Calculated properties

formula & symmetry & theory & remark & result \\
\hline
orthorhombic Cd$_{2}$NbSbO$_{7}$ & No. 74 & r2SCAN meta-GGA & no self-trapped carrier was found & self-trapping energy E$_{ST}$ for electrons 0.00 eV \\
monoclinic Al$_{3}$NbO$_{4}$(PO$_{4}$)$_{2}$ & No. 5 & r2SCAN meta-GGA & - & self-trapping energy E$_{ST}$ for electrons 1.21 eV; depth of the electron polaron state below the conduction band minimum 2.45 eV; Nb-centered electron polaron level depth 2.45 eV \\